Calculated properties

Crystal & Symmetry & Theory & Result \\
\hline
Na2SiS3 & Cmc21 & r²SCAN+D3(BJ)-ATM & unit cell volume (24 atoms) 561.5 Å³; volume per atom 23.40 Å³ \\
Ge1 O6 Ti2 & C222 & GGA-PBEsol & unit cell volume (18 atoms) 338.4 Å³ \\
C1 N2 Nb1 Ta2 & Amm2 & GGA-PBE & unit cell volume (12 atoms) 141.8 Å³ \\
L12 AgPt3 & Pm-3m & LAK & unit cell volume 66.58 Å³; number of atoms in the cell 4 \\
Bi1 Ga5 Sb4 & I-4m2 & GGA-PBE & unit cell volume 613.4 Å³; number of formula units Z 2; volume per atom 30.67 Å³ \\
F1 Ge1 Li1 O2 & P2_1/m & r²SCAN+rVV10 & unit cell volume 438.5 Å³; number of formula units Z 10; volume per atom 8.770 Å³ \\
zinc-blende cadmium selenide & - & r²SCAN+rVV10 & unit cell volume 227.1 Å³; number of formula units Z 4 \\
LaYGaGe & Amm2 & SCAN & unit cell volume 201.5 Å³; number of atoms in the cell 8; volume per atom 25.19 Å³ \\
MnFe2Co & Immm & GGA-PBEsol & unit cell volume 86.70 Å³; number of atoms in the cell 8 \\
Cd5 Se3 Te3 Zn1 & P3m1 & PET-MAD-S 1.6 (machine-learned potential) & unit cell volume 370.7 Å³; number of formula units Z 1 \\
lanthanum stannate & P2_1/c & r²SCAN & unit cell volume 665.7 Å³; number of formula units Z 4 \\
Br2 F4 Na1 Sb1 & P4_2/m & r²SCAN & unit cell volume 345.3 Å³; number of atoms in the cell 16 \\
Mo1 O6 Sb1 Y1 & Pca2_1 & GGA-PBEsol & unit cell volume (Z = 4) 482.8 Å³ \\
B2 Ga1 In1 Sb4 & Amm2 & mBEEF & unit cell volume 390.0 Å³; number of atoms in the cell 16 \\
LuCrO3 & Pnma & r²SCAN+U & unit cell volume 212.8 Å³; number of formula units Z 4; volume per atom 10.64 Å³ \\
ZnGa2GeO6 & P-6m2 & DFT-LDA & unit cell volume (Z = 1) 104.8 Å³ \\
C1 Ge2 Si1 & R3m & DFT-LDA & unit cell volume (hexagonal axes) 190.4 Å³; number of formula units Z 3 \\
Au1 Ta3 & P4/mmm & GGA-PBEsol & unit cell volume 69.70 Å³; number of atoms in the cell 4; volume per atom 17.43 Å³ \\
Pb4 Ra1 Se5 & Immm & r²SCAN+rVV10 & unit cell volume 620.0 Å³; number of atoms in the cell 20 \\
Cu2 Pt1 Rh1 & Fm-3m & GGA-PBEsol & unit cell volume 206.0 Å³; number of formula units Z 4 \\
Ge1 Si2 Sn1 & Cc & HSE & unit cell volume (16 atoms) 382.9 Å³ \\
Ba1 Ca1 N2 Sb2 & P-4m2 & r²SCAN+SOC & unit cell volume 132.4 Å³; number of atoms in the cell 6 \\
Fe3 Li4 Ni1 O8 & C2/m & r²SCAN & unit cell volume (32 atoms) 284.2 Å³; volume per atom 8.880 Å³ \\
Al3 Ba1 Cu6 Eu2 & C2/m & GGA-PBEsol & unit cell volume (Z = 2) 484.2 Å³ \\